Calculated properties

| Formula | Symmetry | Theory | Remark | Magnetic moment [μB per formula unit] |
|---|---|---|---|---|
| CsCl-type TmCd | Pm-3m | PBEsol+SOC | other calculations of this phase find no net moment | 1.14 |
| HfTaC2 | P4/mmm | r2SCAN | - | 0.00 |
| Hf₃O₄S₂ | No. 164 | r2SCAN+rVV10 | - | 0.00 |
| Ag₃GaI₄ | No. 8 | r2SCAN+rVV10 | - | 0.00 |
| As₅UY₄ | No. 87 | r2SCAN | - | 2.56 |
| HIr₃Sc | No. 221 | PBE | - | 0.00 |
| thortveitite-type Mn2P2O7 | C2/m | LDA | other calculations of this phase find no net moment | 10.00 |
| Co₃O₆Sr | No. 20 | r2SCAN+U | - | 0.00 |
| GaMn₂Ta | No. 123 | r2SCAN | - | 3.38 |
| Br₃RbV | No. 194 | r2SCAN | other calculations of this phase find no net moment | 3.0 |
| S₂Sn | No. 7 | HSE06+D3 | - | 0.00 |
| O₁₂Pu₃Rb₅ | No. 189 | r2SCAN | - | 5.0 |
| Ag₃Co₃Y | No. 11 | r2SCAN | the magnetic order is undecided | 5.47 |
| BaO₄Y₂ | No. 62 | r2SCAN | - | 0.00 |
| CuIO₂Sr₂ | No. 59 | r2SCAN+rVV10 | - | 0.00 |
| RbAu2 | P6/mmm | r2SCAN | - | 0.00 |
| BiNbO₄ | No. 36 | r2SCAN+rVV10 | - | 0.00 |
| BBe₂CsS₄ | No. 46 | r2SCAN+rVV10 | - | 0.00 |
| Cu₇Se₄ | No. 62 | r2SCAN | - | 0.00 |
| GeSiTe₃ | No. 5 | HSE06 | - | 0.00 |
| C₂CrN₂V₃ | No. 187 | PBEsol | - | 0.48 |
| CrSe₈Te₃ | No. 164 | LDA | another spin order may be lower | 2.03 |
| B₉Ga₄N₉Se₄ | No. 166 | r2SCAN+rVV10 | - | 0.00 |
| MgNa₆O₂₄P₄Si₂Ti₃ | No. 1 | r2SCAN | - | 0.00 |